Simulation summary

- CaZnIn5 (P4/mmm): r²SCAN interband contribution to ε_2 at 0.5 eV 96, interband contribution to ε_2 at 0.75 eV 61, interband contribution to ε_2 at 1 eV 43, interband contribution to ε_2 at 1.25 eV 34, interband contribution to ε_2 at 1.5 eV 29, interband contribution to ε_2 at 2 eV 16